Simulation summary

[HSE06] cubic TaNi2Al (#225): density of states within about 0.2 eV of the Fermi level = 0.363 states/eV per atom, mean Fermi velocity = 5.317 10⁵ m/s
[r²SCAN with HSE06 band edges] wurtzite zinc selenide (#186), zinc antisite on the selenium site: transition level above valence band (+2/+1) = 1.25 eV, transition level below conduction band (+2/+1) = 1.21 eV, transition level above valence band (+1/0) = 1.46 eV, transition level below conduction band (+1/0) = 0.99 eV, transition level above valence band (0/-1) = 2.03 eV, transition level below conduction band (0/-1) = 0.43 eV
[r²SCAN] indium substituted for germanium or silicon at the interface of Si0.75Ge0.25 grown on Si(110), at a coverage of 1.19 × 10¹⁴ atoms cm⁻² (remark: the alloy is an ordered stand-in): segregation energy (from the interior of Si) = -0.11 eV, segregation energy (from the interior of Si0.75Ge0.25) = 0.02 eV, partition energy (inside Si0.75Ge0.25 less inside Si) = -0.12 eV
[r²SCAN+rVV10] rhombohedral CdTlAs3O6 (#146): formation energy = -1.18 eV per atom
[r²SCAN with HSE06 band edges] tetragonal Zn4BeS5 (#119), substitutional nitrogen on the sulfur site, 4f site at (0, 0.5, 0.04), at the chemical potential limit giving the lowest defect formation energy: formation energy with Fermi level at valence band top (charge +1) = 3.16 eV, formation energy with Fermi level at valence band top (charge 0) = 3.27 eV, formation energy with Fermi level at valence band top (charge -1) = 3.47 eV
[r²SCAN+rVV10 shifted to the HSE06 gap] cubic Sr6Ge2NF (#225): refractive index at long wavelengths = 3.98, electronic permittivity = 15.9, refractive index at 589 nm = 3.25, onset of direct absorption at 1 per μm = 0.38 eV, theoretical onset above band gap = 0.01 eV, onset of direct absorption at 10 per μm = 1.05 eV
[r²SCAN+D4] rhombohedral Sb4Te7 (#166): volume = 32.6 Å³ per atom
[r²SCAN+rVV10] orthorhombic HgAsP (#33): density = 6.88 g/cm³, energy above competing phases = 41 meV/atom, cohesive energy = 2.41 eV/atom